With DFT (r2SCAN), we obtain for Ga2PN (Cm, monoclinic) an average nearest-neighbor distance around N (CN = 4) of 2.048 angstrom and an average nearest-neighbor distance around P (CN = 4) of 2.286 angstrom.